## Ba2VO4 (space group P2_1/c), Va_O^0, Wyckoff position 4e at (0.29, 0.51, 0.08), O-rich limit
r²SCAN+U results
net moment change: 0.0 μ_B